Calculated properties

Formula, Space group, Method, Result
AlGeLaS5, #14, r²SCAN+rVV10, unit cell volume (Z = 4) 766.4 Å³
K6Mn7O14, #148, PBE+U, unit cell volume (hexagonal axes) 1086 Å³; number of atoms in the cell 81